First-principles data

Calculations on FeCaN2 in I-42d with r²SCAN yield a conventional cell volume of 198.1 Å³ and a number of atoms in the cell of 16.
With r²SCAN, we obtain for Ta2Nb3Mo2 in C2/m a conventional cell volume of 241.6 Å³, a number of formula units Z of 2 and a volume per atom of 17.26 Å³.
Calculations on GeAsP in Pmc21 with r2SCAN+rVV10 yield a conventional cell volume of 284.9 Å³ and a number of atoms in the cell of 12.
Calculations on NaLi3Sn2O6 in P1 with LDA yield a conventional cell volume of 146.7 Å³, a number of atoms in the cell of 12 and a volume per atom of 12.23 Å³.
Calculations on NiCoSi2 in Pmc21 with MACE-MPA-0 (machine-learned potential) yield a conventional cell volume of 94.87 Å³ and a number of atoms in the cell of 8.
Calculations on 1T'-TaTe2 in C2/m with rev-vdW-DF2 yield a conventional cell volume (18 atoms) of 474.6 Å³.
With HSEsol, we obtain for Sc2Rh4TlAl in P4/mmm a conventional cell volume of 122.3 Å³ and a number of formula units Z of 1.
Calculations on Co11Dy3B4 in P6/mmm with PBE yield a conventional cell volume of 212.9 Å³ and a number of atoms in the cell of 18.
With r²SCAN, we obtain for SrCaIn2Al2Te8 in P422 a conventional cell volume of 488.0 Å³ and a number of formula units Z of 1.
Calculations on In3AuBa3Ge2 in P-62m with r²SCAN yield a conventional cell volume of 263.4 Å³, a number of formula units Z of 1 and a volume per atom of 29.27 Å³.
With r²SCAN, we obtain for Zr2Cd4O in R-3m a conventional cell volume (hexagonal axes) of 395.4 Å³ and a number of formula units Z of 3.
Calculations on NbAlPb2O6 in P4/mmm with PBE yield a conventional cell volume (10 atoms) of 125.5 Å³.